{"compound": "monoclinic Ti2HfS4Se2", "space_group": "Cm, #8", "method": "r²SCAN+D3(BJ)", "volume of the conventional unit cell [Å³]": 379.8, "number of formula units Z": 2}
{"compound": "monoclinic Tl2Hg3Te4", "space_group": "C2/c, #15", "method": "r²SCAN+D4", "unit-cell volume [Å³]": 1210, "number of atoms in the cell": 36}
{"compound": "monoclinic ordered Ge0.75Sn0.25", "space_group": "C2/m, #12", "method": "PET-OMAD-S (machine-learned potential)", "volume of the unit cell (16 atoms) [Å³]": 409.7}
{"compound": "monoclinic CaHgCl4", "space_group": "P2_1/c, #14", "method": "DFT-r2SCAN", "unit cell volume [Å³]": 340.1, "number of formula units Z": 2}
{"compound": "orthorhombic TaPt", "space_group": "Pmma, #51", "method": "r²SCAN+SOC", "volume of the conventional unit cell [Å³]": 64.60, "number of formula units Z": 2}
{"compound": "orthorhombic MgSiN2", "space_group": "Pna21", "method": "rMS-RPBEl", "volume of the unit cell [Å³]": 173.8, "number of formula units Z": 4, "volume per atom [Å³]": 10.86}
{"compound": "RuCuIn", "space_group": "P4/nmm", "method": "PET-MAD-S 1.6 (machine-learned potential)", "conventional cell volume (Z = 2) [Å³]": 90.98}
{"compound": "PtCu3", "space_group": "Pm-3m", "method": "DFT-PBEsol", "unit cell volume [Å³]": 49.40, "number of atoms in the cell": 4}
{"compound": "monoclinic K2Y2Sc10Ge3S12", "space_group": "C2/m, #12", "method": "DFT-r2SCAN", "unit-cell volume [Å³]": 1270, "number of atoms in the cell": 58}
{"compound": "Ag2ZnSnS4", "space_group": "Pmn21", "method": "DFT-r2SCAN", "cell volume (16 atoms) [Å³]": 367.5}
{"compound": "orthorhombic C9H20N2O4", "space_group": "Cmc2_1, #36", "method": "r²SCAN+rVV10", "cell volume V (Z = 4) [Å³]": 1099, "volume per atom [Å³]": 7.850}
{"compound": "tetragonal Sr4SbBiO", "space_group": "I4mm, #107", "method": "AM05", "cell volume [Å³]": 432.0, "number of atoms in the cell": 14}